Simulation summary

Re1 S3 Se1 W1 (P3m1) by r²SCAN+D3(BJ)-ATM (remark: another spin order may be lower) => magnetic moment 0.59 μB per formula unit
C2 La1 Y1 (Pmn2_1) by PBEsol => net moment per formula unit 0.00 μB
foordite SnNb2O6 by HSE06 => magnetic moment per formula unit 0.00 μB
YV2O5 (P21/c) by r²SCAN+U => magnetic moment 0.00 μB per formula unit
Nb2 Ru3 Zr1 (P4/mmm) by r2SCAN => net moment per formula unit 0.87 μB
Hf2 Se10 Ti2 V1 (C2/m) by HSEsol (remark: another spin order may be lower) => magnetic moment 1.53 μB/formula unit
O3-type NaTiS2 by optB88-vdW (remark: other calculations of this phase find no net moment) => net moment per formula unit 0.72 μB
SiO2 (I-42d) by LDA => net moment m per formula unit 0.00 Bohr magnetons
Ca1 Cl6 Cr1 Cs1 (P312) by r²SCAN+U+rVV10 => total magnetic moment per formula unit 3.00 μB
O6 Sc1 V3 (R3) by PBEsol+SOC (remark: other calculations of this phase find no net moment) => total magnetic moment per formula unit 6.0 μB
FePt4 (I4/m) by TM => net moment m per formula unit 4.19 Bohr magnetons
Ag1 Br6 Cu1 Ir1 (R3) by r²SCAN+D3(BJ) (remark: another spin order may be lower) => magnetic moment per formula unit 1.00 μB